| compound | space group | system | functional | remark | result |
|---|---|---|---|---|---|
| orthorhombic Sn$_{2}$Ni$_{5}$Y | Immm, #71 | - | DFT-r2SCAN | - | plasma frequency 3.63 eV; rms Fermi velocity 3.08 ×10⁵ m/s; resistivity times mean free path 13.0 ×10⁻¹⁶ Ω m²; lowest plasma frequency 3.53 eV; highest plasma frequency 3.72 eV; resistivity times mean free path along best axis 11.8 ×10⁻¹⁶ Ω m² |
| Ga2S2Se | Cc | -3% biaxial strain in the (001) plane | DFT-r2SCAN | - | lowest optical phonon at the zone centre (negative if imaginary) 65.15 cm⁻¹ |
| monoclinic MoTlLiCl$_{6}$ | C2, #5 | - | r2SCAN+U+rVV10 | - | mean electron effective mass 2.10 electron masses |
| low-temperature monoclinic barium bismuth oxide | P2$_{1}$/c, #14 | +3% biaxial strain in the (001) plane | PET-OMAD-S (machine-learned potential) | - | energy relative to the unstrained cell 18.36 meV/atom; mean in-plane stress, positive in tension 5.776 GPa |
| trigonal ReLiRbCl$_{6}$ | P-31c, #163 | - | r2SCAN+rVV10 | - | energy above hull 36 meV/atom; cohesive energy 3.56 eV/atom; density 3.22 g/cm³; formation energy with spin-orbit coupling -1.515 eV/atom |
| trigonal Ga$_{2}$Pt$_{2}$YLa | P-3m1, #164 | (10-10) facet, a half layer of LaY termination above PtGa | DFT-r2SCAN | - | outer atoms move out from slab middle (Y) -0.75 Å; outer atoms move out from slab middle (La) -0.55 Å |
| tetragonal Ca(PF$_{6}$)$_{2}$ (calcium hexafluorophosphate) | P-4m2, #115 | - | r2SCAN+rVV10 | - | field gradient Vzz (Ca) -0.43 ×10²¹ V/m²; field gradient's asymmetry (Ca) 0.00; quadrupole coupling size (Ca) 0.425 MHz; highest NQR line (Ca) 0.091 MHz; field gradient Vzz (P) 0.42 ×10²¹ V/m²; field gradient's asymmetry (P) 0.57 |
| MgCdVO4 | Cm | - | DFT-r2SCAN | doubtful | hole mass (harmonic mean over directions) 3.988 m_e |
| cubic Sc$_{3}$SbO | Pm-3m, #221 | (100) facet | r2SCAN+rVV10 | - | surface energy 0.97 J/m² |
| triclinic C$_{38}$H$_{28}$N$_{2}$O$_{8}$ | P-1, #2 | - | r2SCAN+rVV10 | - | electrons per atom (filled shells, C 2p) 2.7; band centre from the valence band top (filled shells, C 2p) -4.59 eV; electrons per atom (filled shells, H 1s) 0.7; band centre from the valence band top (filled shells, H 1s) -5.73 eV; electrons per atom (filled shells, O 2p) 4.7; band centre from the valence band top (filled shells, O 2p) -3.74 eV |
| SrMn2GaGe | I4mm | (105) surface | DFT-r2SCAN | - | surface energy 1.14 J/m² |
| triclinic C$_{6}$H$_{6}$CdN$_{10}$O$_{2}$S | P-1, #2 | - | r2SCAN + spin-orbit coupling | - | valence spin splitting 0.00 meV; valence spin splitting coefficient α 0.00 eV Å; conduction spin splitting 0.00 meV; conduction spin splitting coefficient α 0.00 eV Å |
| rhombohedral La$_{8}$O$_{5}$N$_{3}$ | R-3m, #166 | - | DFT-r2SCAN | - | unscreened plasma energy of free electrons 5.11 eV; least unscreened plasma energy over polarisations 5.00 eV; lowest plasmon 2.34 eV; width of clear window above plasmon 0.58 eV; plasmonic quality −ε1/ε2 at 633 nm 4.7; sunlight absorbed by an opaque piece 32 % |
| orthorhombic Mg$_{2}$SSe | Pmmn, #59 | (010) facet, 10.6 Å film | SCAN | - | surface electron affinity 2.66 eV |
| In2(CN2)3 | R-3c | - | DFT-HSE06 | - | net magnetic moment 0.00 μB per atom |
| rhombohedral HfSr$_{4}$O$_{6}$ | R-3c, #167 | Zn in an interstitial position (Zn$_{i}$) | r2SCAN, against HSE06's band edges | - | defect's donor level, below the conduction-band bottom 2.01 eV; defect's deepest level, from the nearer band edge 2.01 eV |
| Al0.8125Ga0.1875N/Al0.3125Ga0.6875N on AlN(0001) | - | - | HSE06 + spin-orbit coupling | this method failed a lab check: barrier for holes | hole barrier from the first layer into the second -0.524 eV |
| monoclinic GaIn$_{3}$Se$_{3}$S | Cm, #8 | +1% uniaxial strain along [001] | SevenNet-0+D3(BJ) (machine-learned potential) | - | lowest optical phonon at the zone centre (negative if imaginary) 31.17 cm⁻¹ |
| monoclinic magnesium wolframate | - | substitutional Cl impurity at the O site (Cl$_{O}$), site 4g at 0.28 0.39 0.06 | DFT-HSE06 | further charges may be stable | transition level above valence band (+1/0) 4.00 eV; transition level below conduction band (+1/0) 0.85 eV |
| monoclinic Zn$_{2}$Cu$_{2}$Sc | P2$_{1}$/m, #11 | - | DFT-r2SCAN | - | plasma frequency 4.10 eV; rms Fermi velocity 5.24 ×10⁵ m/s; resistivity times mean free path 16.3 ×10⁻¹⁶ Ω m²; lowest plasma frequency 3.32 eV; highest plasma frequency 4.61 eV; resistivity times mean free path along best axis 13.2 ×10⁻¹⁶ Ω m² |
| DyAgSe2 | P212121 | - | DFT-r2SCAN | - | hole mass (along b) 0.47 m_e; hole mass (along c) 0.60 m_e; hole mass (along a) 0.84 m_e |
| triclinic RuGdO$_{4}$ | P-1, #2 | at 600 K | DFT-r2SCAN | - | frequency below which heat is carried in 100 nm grains (50%) 63 cm-1; frequency below which heat is carried in 100 nm grains (90%) 283 cm-1 |
| monoclinic ZrHf$_{2}$Te$_{4}$SSe | Cm, #8 | - | BEEF-vdW | - | formation energy -1.03 eV per atom |
| tetragonal Sc$_{4}$Cu$_{3}$Ba$_{3}$O$_{12}$ | I4/mcm, #140 | - | DFT-r2SCAN | - | formation energy -2.79 eV per atom |
| monoclinic Tm$_{2}$C$_{2}$Te | C2/m, #12 | - | r2SCAN+rVV10 | - | bulk modulus 90 GPa |
| monoclinic ZnAgAu$_{2}$ | C2/m, #12 | - | vdW-DF-C09 | doubtful: it includes the strain energy of another functional's geometry | formation energy -0.14 eV per atom |
| triclinic Na$_{6}$B$_{2}$O$_{7}$ | P-1, #2 | (001) facet | DFT-r2SCAN | perhaps lowered by a distortion | surface energy 0.54 J/m² |
| triclinic TiLaNO$_{2}$ | P1, #1 | - | HISS | - | calculated widest gap near the Fermi level 3.019 eV; calculated gap between filled and empty levels 3.019 eV |
| OsP$_{2}$(101) on Ge(110), lattice match 2 | - | - | r2SCAN+rVV10 with HSE06 band edges | - | valence offset (film less substrate) -0.501 eV; conduction offset (film less substrate) 0.204 eV |
| tetragonal RuMn$_{4}$Ta$_{5}$ | P4/mmm, #123 | - | DFT-r2SCAN | - | resistivity times mean free path along worst axis 27.0 ×10⁻¹⁶ Ω m² |
| monoclinic HgAg$_{2}$GeTe$_{2}$Se$_{2}$ | C2, #5 | Te vacancy (V$_{Te}$) | DD-RSH-CAM | further charges may be stable | transition level above valence band (+2/0) 0.28 eV; transition level below conduction band (+2/0) 0.42 eV |
| trigonal AlHf$_{3}$CN | P-3m1, #164 | - | DFT-r2SCAN | - | resistivity times mean free path along worst axis 52.9 ×10⁻¹⁶ Ω m² |